DFT results

- ScCoNiGa intermetallic in No. 216: r2SCAN meta-GGA DOS(EF) 0.35 per eV per atom
- Sc5Ge3 in P63/mcm: PET-OMat (a learned potential that was trained on PBE), at its own relaxed structure and not DFT's formation energy from the elements -0.8 eV per atom
- Ca2Rh3P3 (calcium rhodium phosphide) in No. 59: r2SCAN meta-GGA Ca 3d partial density of states at the Fermi level per eV per Ca atom 0.16, Rh 4d partial density of states at the Fermi level per eV per Rh atom 0.37, P 3p partial density of states at the Fermi level per eV per P atom 0.21
- CeAsO3 in No. 11: r2SCAN+U formation energy from the elements -2.7 eV per atom
- Al2NP in No. 115, -2.4% axial strain in the [100] direction: PET-OMAD-S (machine-learned potential) volume 15 A^3/atom
- La2CuTiO6 (lanthanum copper titanium oxide) in No. 14: r2SCAN+U mean Cu spin magnetic moment including the spin polarization it induces 1 μ_B
- V2MoCr2 in R-3m: r2SCAN meta-GGA EFG asymmetry parameter η at the Cr site 0.00, magnitude of e²qQ/h at the Cr site 1.50 MHz, maximum chromium nuclear quadrupole resonance (NQR) frequency 0.749 MHz
- C17H11BCl2F2N2O2 in No. 2: r2SCAN+rVV10 shifted to the HSE06 gap zero-frequency electronic refractive index 1.99, electronic contribution to the dielectric constant 3.94, index of refraction n for 589 nm light 2.63, long-wavelength Δn 0.635, birefringence at 589 nm 1.967, lowest photon energy with direct absorption coefficient α_dir ≥ 1 μm⁻¹ 2.23 eV
- Mn3CrS6 (manganese chromium sulfide) in No. 148, for T = 300 K: r2SCAN meta-GGA (remark: metallic, and in good metals electrons carry most of the heat; the lattice part leaves out scattering by electrons, so may be too high) a-axis κph within one 100 nm crystallite 2.0 W/(m·K), lattice thermal conductivity along the b axis within a single 100 nm grain 2.0 W/(m·K), κL ∥ c (within one 100 nm grain) 1.7 W/(m·K)
- LiZrSe2 (lithium zirconium selenide) in No. 164, -0.75% axial strain in the [0001] direction: MACE-MPA-0 (machine-learned potential) lowest ω_opt(Γ) (< 0 if imaginary) 129.0 1/cm
- HfPd6Al5 intermetallic in No. 71: r2SCAN meta-GGA Hf 5d partial density of states at the Fermi level per eV per Hf atom 0.82, Pd 4d partial density of states at the Fermi level per eV per Pd atom 0.20, Al 3p partial density of states at the Fermi level per eV per Al atom 0.30
- Sc5MgGa4 in P4/mmm: r2SCAN meta-GGA spectral width of the hyperbolic regime 0.00 eV, avg. Im ε_inter for λ from 800 to 2500 nm 32
- Fd-3m LuRh2(111) on P63/mmc AlTi4N3(0001): r2SCAN+rVV10 work of separation (WoS) 5.47 J/m2, d_min (film–substrate) 2.59 Å, work function difference (LuRh2 minus AlTi4N3) 0.35 eV
- Ca2YAl9 intermetallic in No. 166: r2SCAN meta-GGA intensity reflection coefficient at 450 nm 66 %, intensity reflection coefficient at 550 nm 66 %, intensity reflection coefficient at 633 nm 67 %, intensity reflection coefficient at 650 nm 67 %
- Be4WO7 in F-43m: r2SCAN meta-GGA r2SCAN band gap without spin-orbit coupling 3.01 eV
- L12 TiCo3, +0.8% axial strain in the [111] direction: PBEsol+DMFT maximum long-time d-shell magnetic moment in the paramagnetic phase 0.337 μ_B, highest instantaneous on-site magnetic moment of the d electrons 1.616 μ_B, quasiparticle mass renormalization 1.643